Calculated properties

cubic Cs₂SiH₆ (space group Fm3̄m, no. 225)
functional: HSE06 hybrid DFT
computed smallest direct gap: 3.800 eV
hole mass (harmonic mean over directions): 1.965 m_e